DFT results

In the lab, SrZnF4 (I41/a) shows a melting point of 729 °C. Calculations on scheelite-type SrZnF4 with PET-MAD, by thermodynamic integration yield a melting temperature from a universal interatomic potential of 891 K, a melting enthalpy ΔH_m from a foundation-model potential of 40.2 kJ/mol and a volume change on melting (universal potential) of 1.0 %.

Calculations on Nb3NiSi3 (C2/m, no. 12) with PET-OMat, by thermodynamic integration yield a melting temperature from a universal interatomic potential of 1752 K, a melting enthalpy ΔH_m from a foundation-model potential of 186.9 kJ/mol and a volume change on melting (universal potential) of 4.3 %.